Simulation summary

Compound & Space group & Case & Method & Remark & Result & measured \\
\hline
BeCu$_2$S$_4$Si & I-42m & +1% isotropic strain within the (100) plane & HSE03 & - & theoretical E$_{gap}$ 2.50 eV & - \\
hafnium nitride (Hf$_7$N$_8$) & P-1 & (11-1) facet & r2SCAN meta-GGA & - & work function φ 2.52 eV & - \\
Ba3W2O9 & R-3c & - & HSE06 hybrid DFT & - & theoretical E$_{gap}$ 5.03 eV & - \\
hafnium niobium carbide (HfNbC$_2$) & R-3m & - & LDA+SOC & - & theoretical E$_{gap}$ 0.00 eV & - \\
thallium yttrium chromium sulfide (Tl$_3$Y$_2$CrS$_6$) & C2/m & - & r2SCAN meta-GGA & - & valence-band separation E$_{v1}$ − E$_{v2}$ within the VBM spin channel 0.85 eV & - \\
Ti-W-Pd compound Ti$_2$WPd & Fm-3m & - & r2SCAN meta-GGA & - & density 10.35 g/cc; energy of cohesion 5.63 eV/atom; total DOS at the Fermi energy 0.36 per eV per atom & - \\
TbNi2Ge2 & I4/mmm & - & r2SCAN meta-GGA & - & spectral position of the reflectivity minimum 580 nm; reflectance at the dip minimum 36 % & - \\
C13H11N7O3 & P2/c & - & r²SCAN+rVV10 & - & ΔH$_f$ -0.18 eV/atom & - \\
monoclinic O$_2$Zr & P2$_1$/c & ($\mathrm{H_{i}}$ + $\mathrm{Sc_{Zr}}$) complex & r2SCAN meta-GGA & - & (0/2-) thermodynamic transition level above the valence band edge 3.51 eV & - \\
GeSi$_3$ & P-4m2 & at 1 gigapascals & r2SCAN meta-GGA & - & lowest Γ-point phonon frequency excluding acoustic modes (imaginary reported as negative) 127.0 cm⁻¹; average lattice thermal conductivity at 300 K 89.73 W m-1 K-1; basal-plane (⊥ c) lattice thermal conductivity at T = 300 K 95.34 W m-1 K-1; mean phonon thermal conductivity κ$_{ph}$ at 300 K, excluding phonon-isotope scattering 100.5 W m-1 K-1 & Si0.75Ge0.25 (alloy, amorphous): thermal conductivity 0.76 W/(m K) (298 K, cross-plane, sputtered film) \\
C$_2$GaSbTi$_4$ & P-6m2 & - & r2SCAN meta-GGA & - & PDOS(E$_F$) of titanium 3d orbitals per eV per atom of Ti 0.56; PDOS(E$_F$) of gallium 4s orbitals per eV per atom of Ga 0.018; PDOS(E$_F$) of gallium 4p orbitals per eV per atom of Ga 0.12; PDOS(E$_F$) of carbon 2p orbitals per eV per atom of C 0.042; PDOS(E$_F$) of antimony 5s orbitals per eV per atom of Sb 0.020; PDOS(E$_F$) of antimony 5p orbitals per eV per atom of Sb 0.38 & - \\
C$_{32}$H$_{30}$Cu$_2$N$_6$O$_6$ & P-1 & - & r²SCAN+rVV10 & - & magnetization M 0.00 μ_B/atom & - \\
Ba-Sr-Ga-Al compound BaSr$_2$Ga$_2$Al$_3$ & P6$_3$/mmc & - & r2SCAN meta-GGA & - & average net Bader charge per Ba atom 1.16 e; average net Bader charge per Sr atom 1.26 e; average net Bader charge per Ga atom -1.72 e; average net Bader charge per Al atom -0.07 e & - \\
C$_2$NaS$_2$ & C2/m & - & evGW0@r²SCAN & - & theoretical direct band gap 3.200 eV & - \\
CuAsO2 & P-1 & - & LDA+U & doubtful & harmonic mean of the directional hole effective masses 1.034 m0 & - \\
La-Rh-Cu compound LaRh$_2$Cu$_4$ & I4/mmm & - & r2SCAN meta-GGA & - & elastic tensor component C$_{11}$ 189 GPa; elastic tensor component C$_{12}$ 130 GPa; elastic tensor component C$_{13}$ 99.8 GPa; elastic tensor component C$_{33}$ 253 GPa; elastic tensor component C$_{44}$ 43.7 GPa; elastic tensor component C$_{66}$ 68.9 GPa & - \\
Sc-Co-Cu compound Sc$_5$Co$_2$Cu & I4/mcm & - & r2SCAN meta-GGA & - & bulk resistivity times mean free path along the axis where the product is largest 23.8 ×10⁻¹⁶ Ω m²; current spin polarization 19 % & - \\
CaMg2Bi2 & P-3m1 & interstitial H, in the growth that favours it most & r²SCAN+rVV10 with HSE06 band edges & further charges may be stable & defect formation energy of the +1 charge state for E$_F$ at the valence band edge 1.76 eV; defect formation energy of the -1 charge state for E$_F$ at the valence band edge 1.95 eV & - \\
potassium calcium iridium hydride (KCaIrH$_6$) & F-43m & - & N12 & - & Voigt–Reuss–Hill shear modulus 19.98 GPa; E$_{VRH}$ 51.26 GPa; C$_{11}$ 73.71 GPa; C$_{12}$ 22.24 GPa; C$_{44}$ 16.85 GPa & - \\
As$_2$BaO$_8$Si & C2/m & - & r2SCAN meta-GGA & - & average net Bader charge per Ba atom 1.70 e; average net Bader charge per Si atom 3.36 e; average net Bader charge per As atom 2.87 e; average net Bader charge per O atom -1.35 e & - \\
Co-Pt-Al compound CoPt$_9$Al$_2$ & P4/mmm & - & r2SCAN meta-GGA & - & electric field gradient V$_{zz}$ at Co -3.36 ×10²¹ V/m²; η$_Q$(Co) 0.00; Co quadrupolar coupling constant C$_Q$ (absolute value) 34.2 MHz; highest zero-field quadrupole resonance frequency of the Co nuclei 7.32 MHz; electric field gradient V$_{zz}$ at Al -0.04 ×10²¹ V/m² & - \\
Th-Ga compound Th$_2$Ga & I4/mcm & - & r2SCAN meta-GGA & - & unscreened Drude plasma frequency ħω_p 4.07 eV; lowest of the three principal unscreened plasma energies 3.80 eV; lowest plasmon frequency 13.76 eV; localized surface plasmon resonance quality factor −ε$_1$/ε$_2$ at 633 nm 0.54; percentage of solar radiation absorbed by an opaque slab 27 %; luminous transmittance T$_{lum}$ for a 10 nm thin film 15 % & - \\
cobalt silicide (CoSi$_4$) & P4/mmm & - & r2SCAN meta-GGA & - & cell volume per atom 14.0 Å^3/atom & - \\
calcium nitride (Ca$_3$N$_2$) & P-3m1 & (10-11) facet, 8.9 Å thick & r²SCAN+D3(BJ) & - & E$_{vac}$ − E$_{VBM}$ 2.50 eV & - \\
indium impurity on the Si site at an abrupt Si(110)/SiO$_2$ interface & - & at a coverage of 0.8 × 10¹⁴ atoms cm⁻² & r2SCAN meta-GGA & an idealized interface; this method failed its lab check & segregation energy from bulk Si -0.22 eV & - \\
thallium gallium aluminum sulfide (Tl$_2$GaAlS$_4$) & I-4 & - & r²SCAN+rVV10 & - & energy above hull (E$_{hull}$) 60 meV per atom; energy of cohesion 3.82 eV/atom; density 5.36 g/cc; formation enthalpy with spin-orbit coupling -0.807 eV/atom & - \\
yttrium chromium zirconium oxide (Y$_2$CrZrO$_6$) & P2$_1$/c & - & r2SCAN meta-GGA & - & density 5.60 g/cc; formation energy with respect to competing phases 165 meV per atom; energy of cohesion 6.79 eV/atom & - \\
barium aluminum silicide (Ba$_3$Al$_2$Si$_2$) & Immm & neutral point defect $\mathrm{V_{Al}}$, Al-rich regime & r2SCAN meta-GGA & - & E$_f$ (unrelaxed) 2.02 eV & - \\
barium hafnium titanium oxide (Ba$_4$Hf$_3$TiO$_{12}$) & Amm2 & - & r2SCAN meta-GGA & - & rms vibrational amplitude of Ba in the a direction at 298 K 0.077 Å; b-axis RMS displacement of Ba at 298 K 0.079 Å; root-mean-square displacement of barium along the c axis at 298 K 0.079 Å; rms vibrational amplitude of Hf in the a direction at 298 K 0.054 Å; b-axis RMS displacement of Hf at 298 K 0.051 Å; root-mean-square displacement of hafnium along the c axis at 298 K 0.052 Å & - \\
YHf2Al4 & I4/mmm & -0.8% biaxial strain in the (001) plane & r2SCAN meta-GGA & - & lattice parameter a 6.933 Å; c lattice constant 5.784 Å; density 6.615 g/cc; mean nearest-neighbour distance 2.785 Å; minimum distance from Y to its nearest neighbors 3.012 Å; d$_{max}$ from Y to its first coordination shell 3.012 Å & - \\
lithium chromium nitride (Li$_9$CrN$_5$) & P-1 & - & r²SCAN shifted to the HSE06 gap & - & refractive index at 589 nm for light polarized at 28° to a 2.58; n at 589 nm along the indicatrix axis 54° from the crystallographic c axis 2.59; refractive index at 589 nm in a direction 29° from the b axis 2.64 & - \\
titanium tantalum phosphide (TiTaP$_2$) & P-3m1 & - & r2SCAN meta-GGA & - & shortest Ti–P bond length 2.50 Å; shortest Ta–P bond length 2.53 Å & - \\